Computed values

Ta₃CSe₃, neutral Se_C center in a sheet, calculated in a cell of 28 atoms
functional: r²SCAN
geometric thickness (center to center of the outermost atoms): 6.153 Å
mean outward displacement of first-shell atoms from the defect site: 0.297 Å
largest displacement of a host atom: 0.389 Å